SevenNet-0 (machine-learned potential) predicts that Fe2CoPd in P-6m2 has a unit cell volume (4 atoms) of 53.40 Å³.
DFT-r2SCAN predicts that Tm2(CN2)3 in C2/m has a cell volume V (22 atoms) of 267.3 Å³ and a volume per atom of 12.15 Å³.